DFT results

We ran r2SCAN+rVV10 shifted to the HSE06 gap on monoclinic NpSrBa2S6 [P2_1/c] and found that its n(0) is 2.53, its electronic part of the relative permittivity (εel) is 6.39, its 589 nm refractive index is 3.11, its long-wavelength birefringence is 0.030, its birefringence at 589 nm is 0.427 and its direct absorption edge (α = 1 μm⁻¹) is 1.85 eV. We ran r2SCAN shifted to the HSE06 gap on monoclinic Li2B2S7 [C2/c] and found that its n(0) is 2.19, its electronic part of the relative permittivity (εel) is 4.78, its 589 nm refractive index is 2.27, its long-wavelength birefringence is 0.274, its birefringence at 589 nm is 0.318 and its Abbe number is 18. When cubic PaHg2TlCl6 [Fm-3m] is calculated with r2SCAN+rVV10 shifted to the HSE06 gap, the n(0) is 1.90, the electronic part of the relative permittivity (εel) is 3.62, the 589 nm refractive index is 2.00, the direct absorption edge (α = 1 μm⁻¹) is 2.35 eV, the calculated onset energy in excess of the band gap Eg is 0.00 eV and the direct absorption edge (α = 10 μm⁻¹) is 4.25 eV. When scheelite-type PbWO4 [I41/a] is calculated with r2SCAN shifted to the HSE06 gap, the n(0) is 2.17, the electronic part of the relative permittivity (εel) is 4.69, the 589 nm refractive index is 2.23, the long-wavelength birefringence is 0.058, the birefringence at 589 nm is 0.071 and the Abbe number is 25. Experimentally, it has a refractive index of 2.269 (stolzite, at 589 nm), an electronic permittivity of 4.3 (single crystal, in the basal plane, 293 K, infrared reflectivity oscillator fit) and a size of the birefringence of 0.08 (stolzite, at 589 nm). When monoclinic PbOsP2O8 [C2/m] is calculated with r2SCAN shifted to the HSE06 gap, the n(0) is 1.96, the electronic part of the relative permittivity (εel) is 3.83, the 589 nm refractive index is 2.19, the long-wavelength birefringence is 0.065, the birefringence at 589 nm is 0.349 and the direct absorption edge (α = 1 μm⁻¹) is 2.13 eV. When monoclinic Zn2RbCs3Ge2 [Pm] is calculated with r2SCAN shifted to the HSE06 gap, the n(0) is 3.00, the electronic part of the relative permittivity (εel) is 9.02, the 589 nm refractive index is 3.80, the long-wavelength birefringence is 0.599, the birefringence at 589 nm is 1.101 and the direct absorption edge (α = 1 μm⁻¹) is 0.97 eV. When trigonal TaBaAsO6 [P312] is calculated with r2SCAN shifted to the HSE06 gap, the n(0) is 1.88, the electronic part of the relative permittivity (εel) is 3.54, the 589 nm refractive index is 1.91, the long-wavelength birefringence is 0.080, the birefringence at 589 nm is 0.089 and the Abbe number is 38. When γ-In2S3 is calculated with r2SCAN+rVV10 shifted to the HSE06 gap, the n(0) is 2.66, the electronic part of the relative permittivity (εel) is 7.06, the 589 nm refractive index is 2.94, the long-wavelength birefringence is 0.022, the birefringence at 589 nm is 0.022 and the direct absorption edge (α = 1 μm⁻¹) is 2.00 eV. When In2S3 (I41/amd) is measured, the electronic permittivity is 6.5. When In2S3 (γ, P-3m1) is measured, the refractive index is 3.06 (300 K, As-doped). We ran r2SCAN+rVV10 shifted to the HSE06 gap on monoclinic UKBr6 [Cc] and found that its n(0) is 1.86, its electronic part of the relative permittivity (εel) is 3.47, its 589 nm refractive index is 1.94, its long-wavelength birefringence is 0.019, its birefringence at 589 nm is 0.023 and its Abbe number is 14. When Mg2NbVO6 [R3] is calculated with r2SCAN+U shifted to the HSE06 gap, the n(0) is 2.09, the electronic part of the relative permittivity (εel) is 4.35, the 589 nm refractive index is 2.16, the long-wavelength birefringence is 0.025, the birefringence at 589 nm is 0.025 and the Abbe number is 17. We ran r2SCAN+rVV10 shifted to the HSE06 gap on LaAuTe2 [Pm] and found that its n(0) is 3.52, its electronic part of the relative permittivity (εel) is 12.4, its 589 nm refractive index is 4.23, its long-wavelength birefringence is 0.625, its birefringence at 589 nm is 0.903 and its direct absorption edge (α = 1 μm⁻¹) is 0.91 eV. When triclinic Ta2AgF12 [P-1] is calculated with r2SCAN+rVV10 shifted to the HSE06 gap, the n(0) is 1.58, the electronic part of the relative permittivity (εel) is 2.50, the 589 nm refractive index is 1.60, the long-wavelength birefringence is 0.081, the birefringence at 589 nm is 0.094 and the Abbe number is 40. We ran r2SCAN+rVV10 shifted to the HSE06 gap on trigonal SnScNaCl6 [P-31c] and found that its n(0) is 1.94, its electronic part of the relative permittivity (εel) is 3.75, its 589 nm refractive index is 2.01, its long-wavelength birefringence is 0.008, its birefringence at 589 nm is 0.005 and its Abbe number is 17. We ran r2SCAN+rVV10 shifted to the HSE06 gap on LuO(NO3) [Aem2] and found that its n(0) is 1.83, its electronic part of the relative permittivity (εel) is 3.35, its 589 nm refractive index is 1.86, its long-wavelength birefringence is 0.120, its birefringence at 589 nm is 0.131 and its Abbe number is 41. When trigonal Al2Mg2S5 [P-3m1] is calculated with r2SCAN+rVV10 shifted to the HSE06 gap, the n(0) is 2.19, the electronic part of the relative permittivity (εel) is 4.81, the 589 nm refractive index is 2.27, the long-wavelength birefringence is 0.052, the birefringence at 589 nm is 0.066 and the Abbe number is 23. When NaAg2CuCl6 [P1] is calculated with r2SCAN shifted to the HSE06 gap, the n(0) is 2.72, the electronic part of the relative permittivity (εel) is 7.38, the 589 nm refractive index is 1.37, the long-wavelength birefringence is 1.105, the birefringence at 589 nm is 0.841 and the direct absorption edge (α = 1 μm⁻¹) is 1.11 eV.